Computed values

[r2SCAN+rVV10] TaCl₅ (tantalum(V) chloride) (C2/m): distance to the convex hull = 0.0 meV per atom, E_coh per atom = 4.14 eV/atom, crystal density = 3.80 g/cm³, SOC-corrected formation energy = -1.652 eV/atom; vs measured: density = 3.68 g/cm³ (288 to 298 K), formation enthalpy = -859 kJ/mol (monoclinic, 298 K)
[r2SCAN] Sr₄MgIn₃ (R3̄m): shear modulus of elasticity = 18.6 GPa, Young modulus = 45.8 GPa, Poisson's ratio (μ) = 0.23, crystal density = 4.39 g/cm³, bulk modulus (K) = 28.3 GPa, universal anisotropy = 2.0